Calculated properties

1. tetragonal silver metavanadate (I4_1): r2SCAN+U computed minimum direct band gap 2.01 eV
2. tetragonal PtAg (I4_1/amd): PET-OMAD-S (machine-learned potential) volume 16 A^3/atom
3. cubic V3Sb (Pm-3n), in the Nb3Sb lattice: GGA-PBEsol lowest Γ-point phonon frequency excluding acoustic modes (imaginary reported as negative) -101.8 cm-1
4. rhombohedral germanium carbide (R-3m), +1% strain applied along the [1-100] axis: GGA-PBEsol (remark: without LO-TO splitting) ω_max(Γ) 956 cm-1